Simulation summary

r²SCAN gives TiAsTe [#71] a unit cell volume of 244.3 Å³ and a number of atoms in the cell of 12.